Compound  Space group  Theory  Size of the spin moment per yttrium atom with spin-orbit interaction included [Bohr magnetons]  net spin magnetic moment including spin–orbit interaction [μB per formula unit]
orthorhombic intermetallic YSc4Hf  Amm2, No. 38  r2SCAN  0.24  1.66